DFT (r2SCAN) run on Co1 Ir2 Ti3 in P4/mmm finished: interband ε_2 at 3 eV = 25, interband ε_2 at 5 eV = 13
PBEsol+DMFT run on La2 Ni1 Zn3 in Pmm2 finished: largest persistent d-electron local moment in the paramagnet = 0.056 μB, maximum equal-time d-shell moment = 0.991 μB, quasiparticle mass renormalisation = 1.055
DFT (r2SCAN) run on La2 Ru2 Y3 in C2/m finished: C_abs/V of a small sphere in water (400–700 nm) = 15 μm²/μm³, C_abs/V of a small sphere in water (700–1350 nm) = 5.3 μm²/μm³
DFT (r2SCAN) run on Ba1 Na1 O9 P3 in P2₁2₁2₁ finished: rms displacement u_rms of P along [100] at T = 298 K = 0.101 Å, b-axis RMS displacement of P at 298 K = 0.088 Å, P c-axis RMS displacement at 298 K = 0.088 Å, rms displacement u_rms of O along [100] at T = 298 K = 0.123 Å, b-axis RMS displacement of O at 298 K = 0.113 Å, O c-axis RMS displacement at 298 K = 0.110 Å